First-principles data

Compound	Space group	Method	Remark	Result
rhombohedral Mn₃Cu₂SbO₈	R3̄m, no. 166	PBE+U	-	unit cell volume (hexagonal axes) 499.0 Å³; number of atoms in the cell 42
TaNbCo6	Fm-3m	DFT-r2SCAN	-	conventional cell volume 379.8 Å³; number of formula units Z 4
Hf3O	R-3c	MACE-MPA-0 (machine-learned potential)	-	cell volume V (hexagonal axes, Z = 6) 410.6 Å³
HfTiInGa	P4mm	HSE12s+SOC	-	volume of the conventional unit cell (4 atoms) 74.22 Å³; volume per atom 18.56 Å³
monoclinic GaBAsN	Cm, no. 8	MACE-MPA-0 (machine-learned potential)	-	unit cell volume (24 atoms) 321.3 Å³
trigonal Mn₂Li₂Te₃	P3̄m1, no. 164	r2SCAN+rVV10	-	volume of the unit cell (7 atoms) 189.1 Å³
hexagonal RuLaGe	P6₃/mmc, no. 194	DFT-PBEsol	-	volume of the unit cell 129.4 Å³; number of atoms in the cell 6
cubic ordered Ga₀.₉₃₇₅Al₀.₀₆₂₅N	Im3̄m, no. 229	r2SCANh	-	unit cell volume (64 atoms) 589.4 Å³
tetragonal PtCr	P4/mmm, no. 123	DFT-PBEsol	-	unit-cell volume (2 atoms) 26.31 Å³
orthorhombic Zr₂HfS₆	Immm, no. 71	MACE-MPA-0 (machine-learned potential)	-	volume of the unit cell 366.6 Å³; number of formula units Z 2
L10 PtPd	-	DFT-PBE	-	unit-cell volume 30.75 Å³; number of formula units Z 1
orthorhombic PdTl₂F₃Br	Amm2, no. 38	GAM	doubtful: it relaxed to a cell whose proportions differ from the given one's by over 8%	unit cell volume (14 atoms) 340.5 Å³
HfTi2Si3C6	P31m	MACE-MPA-0 (machine-learned potential)	-	volume of the conventional unit cell 145.5 Å³; number of formula units Z 1; volume per atom 12.12 Å³
triclinic Ni₃NaK₂O₆	P1̄, no. 2	DFT-r2SCAN	-	cell volume V (24 atoms) 335.8 Å³; volume per atom 13.99 Å³
monoclinic Pd₅P₈S₂	P2₁/c, no. 14	rev-vdW-DF2	-	cell volume 523.2 Å³; number of formula units Z 2
orthorhombic CIN	Pmmn, no. 59	SevenNet-l3i5+D3(BJ) (machine-learned potential)	doubtful: it relaxed to a cell whose proportions differ from the given one's by over 8%	conventional cell volume (6 atoms) 156.0 Å³